Calculations on NaScNb(PO4)3 [No. 161] with r²SCAN yield a hole eff. mass (ab plane) of 2.2 m_0 and a m*h,∥c of 7.9 m_0.
With r2SCAN+rVV10, we obtain for CsTlOsO4 [No. 82] a hole eff. mass (ab plane) of 33 m_0 and a m*h,∥c of 18 m_0.
Calculations on InGaSb2 [I-42d] with r2SCAN+rVV10 yield a hole eff. mass (ab plane) of 0.32 m_0 and a m*h,∥c of 0.31 m_0. When Ga0.5In0.5Sb (alloy, F-43m) is measured, the hole mass is 0.19 m_e (polycrystal, 2.6e+17 carriers per cm³, 300 K, p-type, infrared reflectivity) and the hole mass is 0.37 m_e (polycrystal, 1.3e+20 carriers per cm³, 300 K, p-type, infrared reflectivity).
With r2SCAN+rVV10, we obtain for Sr6N2Po3 [No. 139] a hole eff. mass (ab plane) of 0.88 m_0 and a m*h,∥c of 2.6 m_0.